{"formula": "Bi2La2O12Ti3", "sg": "Aea2, orthorhombic", "xc": "r²SCAN", "unit cell volume [Å³]": 978.9, "number of atoms in the cell": 76, "volume per atom [Å³]": 12.88}
{"formula": "HfInO12Rb2V3", "sg": "P213, cubic", "xc": "r2SCAN+U", "unit cell volume (76 atoms) [Å³]": 1240, "volume per atom [Å³]": 16.32}